Simulation summary

| Compound | Symmetry | Functional | E_b^BSE (lowest singlet exciton) [eV] | First bright exciton energy above S_1 [meV] | ΔE_ST [meV] |
|---|---|---|---|---|---|
| BaSbO2Br | Cmcm, #63 | the Bethe-Salpeter equation (on r²SCAN's bands) | 0.789 | 720 | 357.7 |